DFT results

At the r²SCAN level, Li2LaInO4 in No. 121 shows a volume of the unit cell of 200.5 Å³ and a number of atoms in the cell of 16.
According to r²SCAN, Gd7YO12 in No. 24 has a volume of the unit cell of 1252 Å³ and a number of formula units Z of 4.
According to r²SCAN, LaRh3CuSi in No. 187 has a volume of the unit cell (6 atoms) of 99.54 Å³.
At the rVV10 level, Hf2Zr2Se4STe3 in No. 6 shows a volume of the unit cell of 335.3 Å³ and a number of formula units Z of 1.
According to LDA, rhombohedral sodium niobate in No. 161 has a volume of the unit cell (hexagonal axes) of 344.2 Å³ and a number of formula units Z of 6.
At the MS0 level, SrPdAl in P-62m shows a volume of the unit cell of 202.1 Å³ and a number of formula units Z of 3.
At the SCAN level, K2NiF4-type calcium orthogermanate shows a volume of the unit cell (14 atoms) of 164.0 Å³.
According to r2SCAN+D3, delta-aluminum oxyhydroxide in No. 31 has a volume of the unit cell of 55.84 Å³ and a number of atoms in the cell of 8.
According to GGA-PBEsol, Zr2TaN3 in Immm has a volume of the unit cell (Z = 2) of 135.5 Å³.
At the r²SCAN level, V13WS26 in No. 147 shows a volume of the unit cell of 723.6 Å³, a number of atoms in the cell of 40 and a volume per atom of 18.09 Å³.
At the HSE06+D3 level, GaSbI in Pnna shows a volume of the unit cell (Z = 8) of 777.8 Å³.
At the r2SCAN+rVV10 level, B2 thorium monotelluride shows a volume of the unit cell of 56.86 Å³ and a number of atoms in the cell of 2.
At the rev-vdW-DF2 level, Rb2SnGeF6 in No. 6 shows a volume of the unit cell of 212.3 Å³, a number of formula units Z of 1 and a volume per atom of 21.23 Å³.
At the GGA-PBE level, Hf3FeAl2C in Fd-3m shows a volume of the unit cell of 1729 Å³ and a number of atoms in the cell of 112.
At the r²SCAN level, TlYO2 in No. 166 shows a volume of the unit cell (hexagonal axes) of 202.6 Å³ and a number of atoms in the cell of 12.
At the RPBE level, RbLiS in No. 129 shows a volume of the unit cell (Z = 2) of 155.0 Å³.
According to r²SCAN, La2Ni5Cu12 in No. 166 has a volume of the unit cell (hexagonal axes, 57 atoms) of 773.5 Å³.
At the LDA level, rock salt gallium nitride shows a volume of the unit cell of 74.28 Å³ and a number of formula units Z of 4.
According to GGA-PBEsol, antifluorite Mg2Sn in Fm-3m has a volume of the unit cell (Z = 4) of 306.4 Å³.
At the GGA-PBEsol level, TiRh2Al in No. 123 shows a volume of the unit cell of 55.62 Å³, a number of atoms in the cell of 4 and a volume per atom of 13.90 Å³.
According to MACE-MPA-0 (machine-learned potential), Bi2OSe2 in No. 129 has a volume of the unit cell of 246.1 Å³ and a number of formula units Z of 2.
At the GGA-PBEsol level, LaRh2O6 in No. 162 shows a volume of the unit cell (9 atoms) of 118.6 Å³ and a volume per atom of 13.18 Å³.
At the AM05 level, Li2LuBiTe4 in P2/m shows a volume of the unit cell (Z = 1) of 224.2 Å³.
According to MACE-MPA-0 (machine-learned potential), MnRhNiGa in No. 216 has a volume of the unit cell (Z = 4) of 213.4 Å³.
At the mBEEF level, nickel oxide (NiO) in No. 166 shows a volume of the unit cell (hexagonal axes, Z = 3) of 54.55 Å³.
According to revTPSS, NdDyNi3P3O in No. 129 has a volume of the unit cell of 260.6 Å³ and a number of formula units Z of 2.
According to PET-MAD-S 1.6 (machine-learned potential), HfSiGe2O8 in Cmmm has a volume of the unit cell (Z = 2) of 232.6 Å³ and a volume per atom of 9.693 Å³.
According to GGA-PBEsol, CoIr2Zn in No. 187 has a volume of the unit cell of 52.56 Å³, a number of atoms in the cell of 4 and a volume per atom of 13.14 Å³.
According to PET-MAD-S 1.6 (machine-learned potential), Al3GaP4 in No. 8 has a volume of the unit cell (16 atoms) of 328.3 Å³ and a volume per atom of 20.52 Å³.
According to GGA-PBE, AgTaS3 in No. 161 has a volume of the unit cell (hexagonal axes) of 620.0 Å³, a number of atoms in the cell of 30 and a volume per atom of 20.67 Å³.
According to r²SCAN, LiInSi2N4 in I-42m has a volume of the unit cell (Z = 2) of 170.6 Å³.
According to r²SCAN, Sr2TiSiO6 in No. 4 has a volume of the unit cell of 1070 Å³ and a number of atoms in the cell of 80.